Calculated properties

compound, space group, functional, result
Th13O14Te12, "I4/mmm, No. 139", r2SCAN+rVV10, volume of the unit cell (78 atoms) 1655 Å³
NiO2, Pnma, r2SCAN, cell volume V 107.6 Å³; number of atoms in the cell 12; volume per atom 8.970 Å³
Sr2MgBr6, P-31m, HSE06+D3, unit cell volume 290.8 Å³; number of atoms in the cell 9; volume per atom 32.31 Å³
CsMgScS3, "Cmcm, No. 63", r2SCAN, cell volume V 634.3 Å³; number of atoms in the cell 24
MnPt7, Fm-3m, r2SCAN, cell volume V (Z = 4) 486.1 Å³
ZrTa2O7, "P2_1/c, No. 14", r2SCAN+rVV10, cell volume 945.6 Å³; number of formula units Z 8
LaPt2Zn3, P6/mmm, HSE06, cell volume V (Z = 1) 110.3 Å³
KMg2Au4, I4/mmm, PBE, volume of the unit cell 296.5 Å³; number of formula units Z 2; volume per atom 21.18 Å³
Co3Si, "Pm-3m, No. 221", HISS, unit cell volume (4 atoms) 46.27 Å³
AgGaCl6, "P2/c, No. 13", r2SCAN+rVV10, unit cell volume (16 atoms) 433.1 Å³
In4BP3As2, "R3m, No. 160", PET-OMat-S (machine-learned potential), "conventional cell volume (hexagonal axes, Z = 3) 742.1 Å³"
TiCoGe, "P6_3mc, No. 186", PET-OMat-S (machine-learned potential), unit cell volume 84.64 Å³; number of atoms in the cell 6
Ga2RuIr, "Fm-3m, No. 225", r2SCAN+rVV10, conventional cell volume (Z = 4) 215.4 Å³
Pt3InGa5, "Imm2, No. 44", r2SCAN, cell volume V (18 atoms) 327.6 Å³; volume per atom 18.20 Å³
ScInAl2O6, "P-3m1, No. 164", r2SCAN, conventional cell volume 106.4 Å³; number of atoms in the cell 10; volume per atom 10.64 Å³
SnCSi2O8, C2, SevenNet-0 (machine-learned potential), unit cell volume 307.5 Å³; number of formula units Z 2; volume per atom 12.81 Å³
Mg3Zn2STe4, "Cm, No. 8", HSE06, cell volume 594.3 Å³; number of atoms in the cell 20
Ba2Fe13O22, "Cmce, No. 64", r2SCAN, cell volume V (Z = 4) 1645 Å³
Cd3ZnSe2Te2, R3m, PBEsol, volume of the conventional unit cell (hexagonal axes) 708.5 Å³; number of formula units Z 3
Ba2AuTlO4, "P4/mmm, No. 123", MACE-MPA-0 (machine-learned potential), unit cell volume 163.1 Å³; number of formula units Z 1
Mg7Mn3V3O13, "R3, No. 146", r2SCAN, cell volume (hexagonal axes) 762.1 Å³; number of atoms in the cell 78
CoPdAs6, "C2/m, No. 12", r2SCAN, cell volume (32 atoms) 601.6 Å³
Sn2ZrTiO6, Fm-3m, PBE+U, unit cell volume 539.4 Å³; number of atoms in the cell 40
ZnGeN2, R3m, r2SCAN, unit-cell volume (hexagonal axes) 138.4 Å³; number of atoms in the cell 12; volume per atom 11.53 Å³
KLuO2, P63/mmc, PBEsol, unit cell volume 119.7 Å³; number of formula units Z 2
K2AuSbCl6, Fm-3m, RPBE, conventional cell volume 1316 Å³; number of atoms in the cell 40
CoGe2Si2, "P4bm, No. 100", r2SCAN, unit cell volume 148.2 Å³; number of atoms in the cell 10
SrAg2SiS3Se, P1, HSE06, volume of the unit cell (8 atoms) 183.9 Å³
AuAgCu2In, "R3m, No. 160", r2SCAN, "unit-cell volume (hexagonal axes, Z = 3) 247.2 Å³; volume per atom 16.48 Å³"
TaSi, Pnma, PBEsol, unit cell volume (8 atoms) 120.5 Å³
HfInSe2, "R3m, No. 160", PBEsol, "unit cell volume (hexagonal axes, Z = 3) 287.7 Å³"
MgAl, "Cmcm, No. 63", PET-OMAD-S (machine-learned potential), cell volume (Z = 4) 153.7 Å³; volume per atom 19.22 Å³